When Al3B3N3P2Sb in P31m is calculated with SCAN, the unit cell volume (Z = 1) is 147.3 Å³ and the volume per atom is 12.27 Å³. We ran DFT-r2SCAN on CuPd2Sn in Fm-3m and found that its unit cell volume is 246.1 Å³ and its number of formula units Z is 4. We ran DFT-r2SCAN on chalcopyrite AgTlSe2 in I-42d and found that its cell volume V is 468.1 Å³ and its number of formula units Z is 4. When AlC3W8 in P422 is calculated with DFT-HSE06, the volume of the conventional unit cell is 151.1 Å³, the number of atoms in the cell is 12 and the volume per atom is 12.59 Å³.